Task: estimate the r2SCAN result for the 99Ru nuclear gamma resonance (NGR) spectrum of Zr2RuIr3Si4 [P-4m2].
Answer: isomer shift against Ru metal (Ru) -0.30 mm/s, quadrupole coupling (Ru) 0.49 mm/s, field gradient Vzz (Ru) 6.34 ×10²¹ V/m² and field gradient's asymmetry (Ru) 0.00

Task: estimate the r2SCAN result for the 99Ru Mössbauer spectrum of RuP3O9 [C2/c].
Answer: isomer shift against Ru metal (Ru) -0.69 mm/s, quadrupole coupling (Ru) -1.61 mm/s, field gradient Vzz (Ru) -20.8 ×10²¹ V/m² and field gradient's asymmetry (Ru) 0.11

Task: estimate the r2SCAN result for the 99Ru nuclear gamma resonance (NGR) spectrum of Nb6FeRu [I4/mmm].
Answer: isomer shift against Ru metal (Ru) 0.18 mm/s, quadrupole coupling (Ru) -0.61 mm/s, field gradient Vzz (Ru) -7.85 ×10²¹ V/m² and field gradient's asymmetry (Ru) 0.00

Q: What does r2SCAN give for the 99Ru nuclear gamma resonance (NGR) spectrum of MgRuPdSn [F-43m]?
A: The isomer shift against Ru metal (Ru) is -0.73 mm/s and the quadrupole coupling (Ru) is 0.00 mm/s.

Q: What does r2SCAN give for the 99Ru nuclear gamma resonance (NGR) spectrum of Sc4RuRh3 [Pmmm]?
A: The isomer shift against Ru metal (Ru) is -0.15 mm/s, the quadrupole coupling (Ru) is -0.30 mm/s, the field gradient Vzz (Ru) is -3.85 ×10²¹ V/m² and the field gradient's asymmetry (Ru) is 0.34.

Q: What does r2SCAN give for the 99Ru nuclear gamma resonance (NGR) spectrum of Ru2GaAs [P4/mmm]?
A: The isomer shift against Ru metal (Ru) is -0.67 mm/s, the quadrupole coupling (Ru) is 0.04 mm/s, the field gradient Vzz (Ru) is 0.55 ×10²¹ V/m² and the field gradient's asymmetry (Ru) is 0.00.

Q: What does r2SCAN give for the 99Ru nuclear gamma resonance (NGR) spectrum of HgRuF6 [P-1]?
A: The isomer shift against Ru metal (Ru) is -0.33 mm/s, the quadrupole coupling (Ru) is 1.53 mm/s, the field gradient Vzz (Ru) is 19.8 ×10²¹ V/m² and the field gradient's asymmetry (Ru) is 0.12.